Computed values

* intermetallic La₃Li₃Bi₄ [I-43d]: r2SCAN cell volume 1077 Å³, number of formula units Z 4
* Zn₃MgNa₂Rb₂As₄ [Fmm2]: LDA cell volume 1128 Å³, number of formula units Z 4